Simulation summary

Compound, Symmetry, Theory, Result
Cd₃Zn₂S₃TeSe, "P1, No. 1", PBEsol, cell volume V 492.6 Å³; number of atoms in the cell 20
ZrTa₂Si₂, "P4/mbm, No. 127", PBEsol, cell volume V 162.4 Å³; number of formula units Z 2; volume per atom 16.24 Å³
Cr₂PtAu₅, "I4/mmm, No. 139", PBEsol, cell volume V (Z = 2) 257.6 Å³; volume per atom 16.10 Å³
AcMn₄Sn₂, "P4₂/mnm, No. 136", r2SCAN, cell volume V (Z = 2) 310.0 Å³